Compound & Space group & System & Method & Result \\
\hline
KTlCl4 & I41/a & electrons & r²SCAN + SOC & S (900 K, doping 1e+18 cm⁻³) -619 μV K⁻¹; S (900 K, doping 1e+19 cm⁻³) -422 μV K⁻¹; S (900 K, doping 1e+20 cm⁻³) -233 μV K⁻¹; S (900 K, doping 1e+21 cm⁻³) -87 μV K⁻¹ \\
Pd$_{6}$La$_{2}$Si & R$\bar{3}$m & - & r2SCAN & ħω_p 3.84 eV; root-mean-square Fermi velocity 5.34 ×10⁵ m/s; ρλ 19.4 ×10⁻¹⁶ Ω m²; min. plasma freq. 3.25 eV; maximum plasma frequency 4.81 eV; product of resistivity and electron mean free path along the most favourable axis 13.1 ×10⁻¹⁶ Ω m² \\